Calculated properties

- monoclinic Ba2Mg2P3 [C2/m, #12], (100) facet, outermost layer Ba, subsurface P: r²SCAN+rVV10 surface energy per unit area 0.76 J/m2
- monoclinic MgHfO2(OH)2 [P21/c, #14], (011) facet: r²SCAN+rVV10 surface energy per unit area 1.29 J/m2
- orthorhombic Mg5Rh14B10 [Fmmm, #69], (011) facet: r2SCAN surface energy per unit area 1.82 J/m2
- CaCu6Ge2 [R-3m], (0001) surface: r2SCAN surface energy per unit area 1.02 J/m2